First-principles data

r²SCAN predicts that the interface between ScSe and GaN(0001) has an interfacial energy per unit area (γ_int) of -0.22 J/m^2.

r²SCAN predicts that the interface between ScIr and ZnO(0001) has an interfacial energy per unit area (γ_int) of -2.00 J/m^2.

r²SCAN gives the interface between ScB12 and InAlAs2(110) an interfacial energy per unit area (γ_int) of 1.84 J/m^2.

r²SCAN predicts that the interface between TiPt8 and 4H-SiC(000-1) has an interfacial energy per unit area (γ_int) of 0.38 J/m^2.

r²SCAN gives the interface between HfRh3 and GaN(0001) an interfacial energy per unit area (γ_int) of 1.41 J/m^2.

r²SCAN predicts that BaGe6 on diamond(110) has an interfacial energy per unit area (γ_int) of 3.51 J/m^2.

r²SCAN predicts that the interface between Hf and Si(001) has an interfacial energy per unit area (γ_int) of -1.10 J/m^2.

r²SCAN predicts that the interface between Er and β-Ga2O3(010) has an interfacial energy per unit area (γ_int) of -6.05 J/m^2.